Compound & Symmetry & Functional & Result \\
\hline
orthorhombic Y$_{3}$Au$_{2}$Zn$_{3}$ & Cmcm & DFT (r2SCAN) & unit cell volume 681.6 Å³; number of atoms in the cell 32 \\
NaCuSc2S4 & R3m & DFT (r2SCAN) & unit cell volume (hexagonal axes, 24 atoms) 458.2 Å³ \\
NbMo4Cr & P4/mmm & MACE-MPA-0 (machine-learned potential) & unit cell volume (Z = 1) 93.01 Å³; volume per atom 15.50 Å³ \\
cubic YScRhZn & F$\bar{4}$3m & DFT (r2SCAN) & unit cell volume 309.3 Å³; number of atoms in the cell 16 \\
CdZnO2 & P-4m2 & PET-OMAD-S (machine-learned potential) & unit cell volume 55.21 Å³; number of formula units Z 1 \\
hexagonal CsScBr$_{3}$ & P6$_{3}$/mmc & r2SCAN+rVV10 & unit cell volume (Z = 4) 642.8 Å³; volume per atom 32.14 Å³ \\
trigonal NiAgPd$_{2}$In$_{2}$ & P3m1 & WC & unit cell volume 96.71 Å³; number of formula units Z 1 \\
tetragonal Ti$_{2}$Zr$_{2}$O & P4/mmm & DFT (PBEsol) & unit cell volume 80.79 Å³; number of formula units Z 1 \\